First-principles data

formula  symmetry  method  bulk modulus B_0 [GPa]  experiment
TlBaYSi₃O₉  P1̄  r2SCAN  88  -
Y₄GeO₈  Pnma  r2SCAN  132  -
fcc Ca  -  LAK  19  bulk modulus = 17.2 GPa (fcc, 298 K, annealed)
Sc₃GaO  Pm3̄m  r2SCAN  113  -